Computed values

| Compound | Space group | Functional | Theoretical onset energy in excess of the band gap Eg [eV] | Photon energy at which the direct absorption coefficient reaches 10 μm⁻¹ [eV] | Theoretical maximum power conversion efficiency of a 0.5 μm thick solar cell from direct absorption [%] |
|---|---|---|---|---|---|
| C14H15BrClN3O3 | P-1 | r2SCAN+rVV10 shifted to the HSE06 gap | 0.04 | 1.86 | 25.0 |